Computed values

r²SCAN gives Ca3MgZn (Cmcm) an energy above hull of 51 meV/atom, a cohesive energy of 1.98 eV/atom, a states at Fermi level of 0.80 per eV per atom, an unenhanced Sommerfeld coefficient of 9.45 mJ/(mol K²) and a density of 2.27 g/cm³.
PBEsol+DMFT gives Ni2Se (Cmcm) (-2% strain applied along the [001] axis) an electronic heat capacity coefficient γ of 11.481 mJ/(mol K²).
PBEsol+DMFT predicts that the (001) surface of Mo4AlS8 (I-4m2) (4.8 Å film) has an electronic heat capacity coefficient γ of 29.84 mJ/(mol K²).
PBEsol+DMFT gives the (110) surface of NbPdZn2 (P4/mmm) (4.1 Å film) an electronic heat capacity coefficient γ of 11.048 mJ/(mol K²).
In the lab, HfO2 (phase not stated) shows a heat capacity of 60.25 J/(mol K) (298.15 K). r2SCAN, harmonic, at constant volume predicts that HfO2 (R-3) has a harmonic heat capacity at 298 K by r2SCAN of 56.7 J/(mol K).
r²SCAN predicts that NiPd3Zn (C2/m) has an energy above hull of 41 meV/atom, a cohesive energy of 3.94 eV/atom, a states at Fermi level of 0.53 per eV per atom, an unenhanced Sommerfeld coefficient of 6.20 mJ/(mol K²) and a density of 10.68 g/cm³.
r²SCAN predicts that SrBiO2F (P21/m) has a vibrational entropy (50 K) of 17.0 J/(mol K), a vibrational entropy (100 K) of 48.5 J/(mol K), a vibrational entropy (200 K) of 103.0 J/(mol K), a vibrational entropy (298 K) of 143.5 J/(mol K), a vibrational entropy (600 K) of 224.0 J/(mol K) and a vibrational entropy (1000 K) of 286.0 J/(mol K).
r²SCAN predicts that K3HgNp2O9 (P-3m1) has an energy above hull of 78 meV/atom, a cohesive energy of 4.80 eV/atom, a states at Fermi level of 0.74 per eV per atom, an unenhanced Sommerfeld coefficient of 26.4 mJ/(mol K²), a density of 6.64 g/cm³ and a formation energy with spin-orbit coupling of -2.350 eV/atom.
PBEsol+DMFT predicts that NiTaO4 (I-4m2) has an electronic heat capacity coefficient γ of 9.516 mJ/(mol K²).
PBEsol+DMFT gives PtCu4Ni2 (P-1) an electronic heat capacity coefficient γ of 18.305 mJ/(mol K²).
r2SCAN, harmonic predicts that Ti4MoC5 (R-3m) (element: Mo) has a ratio of the lowest phonon gap's upper edge to its lower (1 if there is no gap) by r2SCAN of 1.16, a zero-point energy by r2SCAN of 79.8 meV per atom, a vibrational entropy at 298 K by r2SCAN of 142 J/(mol K), a mean frequency of Mo's vibrations by r2SCAN of 165 cm⁻¹, a mean force constant of Mo by r2SCAN of 181 N/m and a root-mean-square displacement of Mo along one axis at 0 K by r2SCAN of 0.0344 Å.
r2SCAN+U predicts that Cu3RuO6 (R-3) has an energy above hull of 85 meV/atom, a states at Fermi level of 0.25 per eV per atom, an unenhanced Sommerfeld coefficient of 5.9 mJ/(mol K²) and a density of 6.26 g/cm³.
PBEsol+DMFT gives PdSe (P4_2/mmc) (at 6 gigapascals) an electronic heat capacity coefficient γ of 0.778 mJ/(mol K²).
PBEsol+DMFT gives ordered TiS1.5Te0.5 (P3m1) an electronic heat capacity coefficient γ of 2.439 mJ/(mol K²).
r2SCAN+rVV10 gives Ni2SbSe2 (P6_3/mmc) an energy above hull of 29 meV/atom, a cohesive energy of 3.92 eV/atom, a states at Fermi level of 0.40 per eV per atom, an unenhanced Sommerfeld coefficient of 4.70 mJ/(mol K²), a density of 7.31 g/cm³ and a formation energy with spin-orbit coupling of -0.316 eV/atom.
PBEsol+DMFT gives RhCo2Ni (Pmm2) (+1.5% isotropic strain within the (001) plane) an electronic heat capacity coefficient γ of 63.96 mJ/(mol K²).